First-principles data

Crystal  Space group  Theory  Result  experiment
Hf₃VIr₁₂  P4/mmm  r2SCAN meta-GGA  energy above hull 1 meV/atom; cohesive energy 7.60 eV/atom; states at Fermi level 0.57 per eV per atom; unenhanced Sommerfeld coefficient 21.6 mJ/(mol K²); density 20.09 g/cm³; formation energy with spin-orbit coupling -0.768 eV/atom  -
Cu3ZnGa  Cmcm  r2SCAN meta-GGA  energy above hull 55 meV/atom; cohesive energy 3.26 eV/atom; states at Fermi level 0.28 per eV per atom; unenhanced Sommerfeld coefficient 3.35 mJ/(mol K²); density 8.38 g/cm³  -
YScV₂O₈  I4̄m2  DFT (PBEsol)  mean electronic relative permittivity 4.714; mean linear thermal expansion coefficient at 300 K 5.096 10⁻⁶/K; mean Grüneisen parameter at 300 K 0.893; heat capacity at constant pressure at 300 K 223.4 J/(mol K); entropy at 298.15 K 229.6 J/(mol K); long-wavelength refractive index (mean over directions) 2.171  -
Cs2Au2Cd3  C2/m  r2SCAN meta-GGA  energy above hull 3 meV/atom; cohesive energy 1.88 eV/atom; states at Fermi level 0.33 per eV per atom; unenhanced Sommerfeld coefficient 5.39 mJ/(mol K²); density 7.29 g/cm³; formation energy with spin-orbit coupling -0.243 eV/atom  -
Mg₄Zn  I4/m  r2SCAN meta-GGA  energy above hull 40 meV/atom; cohesive energy 1.67 eV/atom; states at Fermi level 0.36 per eV per atom; unenhanced Sommerfeld coefficient 4.25 mJ/(mol K²); density 2.63 g/cm³  -
Ta₂TiV₂N₅  P3m1  PBEsol+DMFT  electronic heat capacity coefficient γ 8.15 mJ/(mol K²)  -
MgV₂Rh₉  P4/mmm  r2SCAN meta-GGA  energy above hull 10 meV/atom; cohesive energy 5.36 eV/atom; states at Fermi level 0.81 per eV per atom; unenhanced Sommerfeld coefficient 22.9 mJ/(mol K²); density 10.62 g/cm³  -
Ti4C2AsSe  P-6m2  PBEsol+DMFT  electronic heat capacity coefficient γ 8.944 mJ/(mol K²)  -
SrRuIn₄  Pmma  r2SCAN meta-GGA  energy above hull 70 meV/atom; cohesive energy 3.30 eV/atom; states at Fermi level 0.61 per eV per atom; unenhanced Sommerfeld coefficient 8.58 mJ/(mol K²); density 7.36 g/cm³  -
Li₄Au₃F₁₂  Im3̄  r2SCAN meta-GGA  energy above hull 50 meV/atom; cohesive energy 3.44 eV/atom; states at Fermi level 0.80 per eV per atom; unenhanced Sommerfeld coefficient 35.7 mJ/(mol K²); density 6.19 g/cm³; formation energy with spin-orbit coupling -2.023 eV/atom  -
tetragonal NaAlH₄  -  r2SCAN meta-GGA  vibrational entropy (50 K) 6.0 J/(mol K); vibrational entropy (100 K) 24.0 J/(mol K); vibrational entropy (200 K) 57.0 J/(mol K); vibrational entropy (298 K) 84.0 J/(mol K); vibrational entropy (600 K) 149.4 J/(mol K); vibrational entropy (1000 K) 211.8 J/(mol K)  standard entropy = 124 J/(mol K) (298.15 K)
CrB-type YGe  -  r2SCAN meta-GGA  isochoric heat capacity (50 K) 15.0 J/(mol K); isochoric heat capacity (100 K) 34.4 J/(mol K); isochoric heat capacity (200 K) 45.2 J/(mol K); isochoric heat capacity (298 K) 47.6 J/(mol K); isochoric heat capacity (600 K) 49.4 J/(mol K); isochoric heat capacity (1000 K) 49.6 J/(mol K)  -
Cr3Si-type Nb₃Rh  -  r2SCAN meta-GGA  mean linear thermal expansion coefficient at 300 K 5.634 10⁻⁶/K; mean Grüneisen parameter at 300 K 1.541; heat capacity at constant pressure at 300 K 97.28 J/(mol K); entropy at 298.15 K 132.36 J/(mol K)  -
CaY₃Al₈  R3m  r2SCAN meta-GGA  energy above hull 10 meV/atom; cohesive energy 4.12 eV/atom; states at Fermi level 0.65 per eV per atom; unenhanced Sommerfeld coefficient 18.5 mJ/(mol K²); density 3.55 g/cm³  -
Sc₂CuAs₂  P6₃/mmc  r2SCAN meta-GGA  energy above hull 113 meV/atom; cohesive energy 4.70 eV/atom; states at Fermi level 0.38 per eV per atom; unenhanced Sommerfeld coefficient 4.50 mJ/(mol K²); density 5.55 g/cm³  -
CuPtGaO₄  Imma  r2SCAN meta-GGA  isochoric heat capacity (50 K) 23.8 J/(mol K); isochoric heat capacity (100 K) 54.6 J/(mol K); isochoric heat capacity (200 K) 105.0 J/(mol K); isochoric heat capacity (298 K) 134.4 J/(mol K); isochoric heat capacity (600 K) 162.4 J/(mol K); isochoric heat capacity (1000 K) 170.1 J/(mol K)  -